r²SCAN shifted to the HSE06 gap gives PbZnIn$_{2}$O$_{6}$ [No. 146] a calculated onset above band gap of 0.54 eV, an onset of direct absorption at 10 per μm of 3.11 eV, a direct absorption at 589 nm of 0.19 per μm and an efficiency of an ideal solar cell 0.5 μm thick by direct absorption of 12.8 %.
r²SCAN+rVV10 shifted to the HSE06 gap predicts that K$_{2}$DyHoSe$_{4}$ [No. 10] (remark: 4f levels left out) has a calculated onset above band gap of 0.80 eV, an onset of direct absorption at 10 per μm of 3.61 eV, a direct absorption at 589 nm of 0.00 per μm and an efficiency of an ideal solar cell 0.5 μm thick by direct absorption of 0.9 %.
r²SCAN+rVV10 shifted to the HSE06 gap gives Ag$_{2}$CdSnSe$_{2}$S$_{2}$ [No. 5] a calculated onset above band gap of 0.03 eV, an onset of direct absorption at 10 per μm of 2.27 eV, a direct absorption at 589 nm of 8.3 per μm and an efficiency of an ideal solar cell 0.5 μm thick by direct absorption of 30.3 %.
r²SCAN+U shifted to the HSE06 gap gives Sn2MoO6 [P321] a calculated onset above band gap of 0.34 eV, an onset of direct absorption at 10 per μm of 3.43 eV, a direct absorption at 589 nm of 1.7 per μm and an efficiency of an ideal solar cell 0.5 μm thick by direct absorption of 15.4 %.
r²SCAN shifted to the HSE06 gap+SOC gives LaBiSe$_{3}$ [No. 63] a calculated onset above band gap of 0.20 eV, an onset of direct absorption at 10 per μm of 1.73 eV, a direct absorption at 589 nm of 24 per μm and an efficiency of an ideal solar cell 0.5 μm thick by direct absorption of 13.0 %.
r²SCAN+rVV10 shifted to the HSE06 gap gives Ba2Cd2As3 [C2/m] a calculated onset above band gap of 0.08 eV, an onset of direct absorption at 10 per μm of 1.69 eV, a direct absorption at 589 nm of 13 per μm and an efficiency of an ideal solar cell 0.5 μm thick by direct absorption of 17.2 %.
r²SCAN+rVV10 shifted to the HSE06 gap predicts that C$_{12}$H$_{8}$N$_{2}$O$_{4}$Se [No. 15] has a calculated onset above band gap of 0.00 eV, an onset of direct absorption at 10 per μm of 2.55 eV, a direct absorption at 589 nm of 0.00 per μm and an efficiency of an ideal solar cell 0.5 μm thick by direct absorption of 12.3 %.
r²SCAN+rVV10 shifted to the HSE06 gap gives HgZn$_{2}$Te$_{3}$ [No. 9] a calculated onset above band gap of 0.05 eV, an onset of direct absorption at 10 per μm of 2.52 eV, a direct absorption at 589 nm of 5.3 per μm and an efficiency of an ideal solar cell 0.5 μm thick by direct absorption of 30.5 %.
r²SCAN+rVV10 shifted to the HSE06 gap predicts that AgPuTe$_{2}$ [No. 113] has a calculated onset above band gap of 0.27 eV, an onset of direct absorption at 10 per μm of 1.72 eV, a direct absorption at 589 nm of 22 per μm and an efficiency of an ideal solar cell 0.5 μm thick by direct absorption of 25.5 %.
r²SCAN+rVV10 shifted to the HSE06 gap gives ordered Hg$_{0.5}$Cd$_{0.5}$Se [No. 122] a calculated onset above band gap of 0.02 eV, an onset of direct absorption at 10 per μm of 2.09 eV, a direct absorption at 589 nm of 10 per μm and an efficiency of an ideal solar cell 0.5 μm thick by direct absorption of 21.6 %.
r²SCAN+rVV10 shifted to the HSE06 gap predicts that C$_{21}$H$_{13}$N$_{3}$O$_{2}$ [No. 2] has a calculated onset above band gap of 0.07 eV, an onset of direct absorption at 10 per μm of 2.74 eV, a direct absorption at 589 nm of 0.00 per μm and an efficiency of an ideal solar cell 0.5 μm thick by direct absorption of 7.2 %.
r²SCAN shifted to the HSE06 gap gives Bi$_{2}$MnGeS$_{6}$ [No. 146] a calculated onset above band gap of 0.19 eV, an onset of direct absorption at 10 per μm of 1.54 eV, a direct absorption at 589 nm of 19 per μm and an efficiency of an ideal solar cell 0.5 μm thick by direct absorption of 28.1 %.
r²SCAN shifted to the HSE06 gap predicts that RbMn(CN)$_{3}$ [No. 14] has a calculated onset above band gap of 0.18 eV, an onset of direct absorption at 10 per μm of 2.33 eV, a direct absorption at 589 nm of 0.00 per μm and an efficiency of an ideal solar cell 0.5 μm thick by direct absorption of 13.7 %.
r²SCAN+rVV10 shifted to the HSE06 gap gives AgInAl4Se8 [C2] a calculated onset above band gap of 0.62 eV, an onset of direct absorption at 10 per μm of 3.57 eV, a direct absorption at 589 nm of 0.51 per μm and an efficiency of an ideal solar cell 0.5 μm thick by direct absorption of 14.6 %.
r²SCAN shifted to the HSE06 gap gives beta-Ag$_{8}$SnSe$_{6}$ a calculated onset above band gap of 0.12 eV, an onset of direct absorption at 10 per μm of 2.45 eV, a direct absorption at 589 nm of 6.9 per μm and an efficiency of an ideal solar cell 0.5 μm thick by direct absorption of 24.9 %.
r²SCAN shifted to the HSE06 gap gives Ba3AgSi2O8 [C2/m] a calculated onset above band gap of 0.11 eV, an onset of direct absorption at 10 per μm of 1.74 eV and an efficiency of an ideal solar cell 0.5 μm thick by direct absorption of 27.7 %.
r²SCAN+U shifted to the HSE06 gap gives CoTiNbO$_{6}$ [No. 102] a calculated onset above band gap of 0.57 eV, an onset of direct absorption at 10 per μm of 3.81 eV, a direct absorption at 589 nm of 0.00 per μm and an efficiency of an ideal solar cell 0.5 μm thick by direct absorption of 2.6 %.
r²SCAN+U shifted to the HSE06 gap gives BaGaWO$_{5}$ [No. 15] a calculated onset above band gap of 0.33 eV, an onset of direct absorption at 10 per μm of 1.54 eV and an efficiency of an ideal solar cell 0.5 μm thick by direct absorption of 21.7 %.
r²SCAN+rVV10 shifted to the HSE06 gap gives C$_{22}$H$_{4}$F$_{10}$N$_{4}$O$_{2}$ [No. 2] a calculated onset above band gap of 0.27 eV, an onset of direct absorption at 10 per μm of 3.35 eV, a direct absorption at 589 nm of 0.00 per μm and an efficiency of an ideal solar cell 0.5 μm thick by direct absorption of 1.8 %.
r²SCAN+rVV10 shifted to the HSE06 gap gives PbPdCl$_{4}$ [No. 119] a calculated onset above band gap of 0.74 eV, an onset of direct absorption at 10 per μm of 4.42 eV, a direct absorption at 589 nm of 0.00 per μm and an efficiency of an ideal solar cell 0.5 μm thick by direct absorption of 2.1 %.
r²SCAN+U shifted to the HSE06 gap predicts that TmMoO$_{4}$ [No. 15] (remark: 4f levels left out) has a calculated onset above band gap of 0.74 eV, an onset of direct absorption at 10 per μm of 3.98 eV, a direct absorption at 589 nm of 0.59 per μm and an efficiency of an ideal solar cell 0.5 μm thick by direct absorption of 9.8 %.
r²SCAN shifted to the HSE06 gap predicts that CaLa2BiO6 [R3] has a calculated onset above band gap of 0.10 eV, an onset of direct absorption at 10 per μm of 1.30 eV, a direct absorption at 589 nm of 0.00 per μm and an efficiency of an ideal solar cell 0.5 μm thick by direct absorption of 6.3 %.
r²SCAN shifted to the HSE06 gap+SOC predicts that AuCl [No. 141] has a calculated onset above band gap of 0.09 eV, an onset of direct absorption at 10 per μm of 3.07 eV, a direct absorption at 589 nm of 1.9 per μm and an efficiency of an ideal solar cell 0.5 μm thick by direct absorption of 23.4 %.
r²SCAN shifted to the HSE06 gap gives In$_{2}$O$_{3}$ [No. 60] a calculated onset above band gap of 0.50 eV, an onset of direct absorption at 10 per μm of 3.65 eV, a direct absorption at 589 nm of 0.00 per μm and an efficiency of an ideal solar cell 0.5 μm thick by direct absorption of 5.2 %.
r²SCAN+rVV10 shifted to the HSE06 gap predicts that C$_{16}$H$_{8}$Cl$_{2}$N$_{6}$NiO$_{4}$ [No. 2] has a calculated onset above band gap of 0.35 eV, an onset of direct absorption at 10 per μm of 3.58 eV, a direct absorption at 589 nm of 0.51 per μm and an efficiency of an ideal solar cell 0.5 μm thick by direct absorption of 11.3 %.
r²SCAN+rVV10 shifted to the HSE06 gap predicts that Rb$_{3}$SbH$_{2}$ [No. 2] has a calculated onset above band gap of 0.15 eV, an onset of direct absorption at 10 per μm of 2.82 eV, a direct absorption at 589 nm of 0.00 per μm and an efficiency of an ideal solar cell 0.5 μm thick by direct absorption of 16.0 %.
r²SCAN shifted to the HSE06 gap+SOC predicts that Li$_{3}$AgAt$_{4}$ [No. 121] has a calculated onset above band gap of 0.02 eV, an onset of direct absorption at 10 per μm of 3.77 eV, a direct absorption at 589 nm of 0.00 per μm and an efficiency of an ideal solar cell 0.5 μm thick by direct absorption of 11.8 %.
r²SCAN shifted to the HSE06 gap gives α-AgF$_{2}$ [No. 61] a calculated onset above band gap of 0.10 eV, an onset of direct absorption at 10 per μm of 2.71 eV, a direct absorption at 589 nm of 0.00 per μm and an efficiency of an ideal solar cell 0.5 μm thick by direct absorption of 8.8 %.
r²SCAN+rVV10 shifted to the HSE06 gap gives UGeTe$_{4}$ [No. 36] a calculated onset above band gap of 0.03 eV, an onset of direct absorption at 10 per μm of 1.84 eV, a direct absorption at 589 nm of 16 per μm and an efficiency of an ideal solar cell 0.5 μm thick by direct absorption of 31.4 %.
r²SCAN shifted to the HSE06 gap predicts that ordered ZnSn$_{0.5}$Ge$_{0.5}$N$_{2}$ [No. 31] has a calculated onset above band gap of 0.07 eV, an onset of direct absorption at 10 per μm of 3.25 eV, a direct absorption at 589 nm of 1.5 per μm and an efficiency of an ideal solar cell 0.5 μm thick by direct absorption of 21.5 %.
r²SCAN shifted to the HSE06 gap gives K$_{2}$NpTa$_{3}$O$_{12}$ [No. 166] a calculated onset above band gap of 0.90 eV, an onset of direct absorption at 10 per μm of 3.86 eV, a direct absorption at 589 nm of 0.00 per μm and an efficiency of an ideal solar cell 0.5 μm thick by direct absorption of 1.3 %.
r²SCAN+rVV10 shifted to the HSE06 gap predicts that C$_{4}$H$_{10}$AuO$_{2}$PSe$_{2}$ [No. 45] has a calculated onset above band gap of 0.00 eV, an onset of direct absorption at 10 per μm of 2.58 eV, a direct absorption at 589 nm of 0.00 per μm and an efficiency of an ideal solar cell 0.5 μm thick by direct absorption of 12.3 %.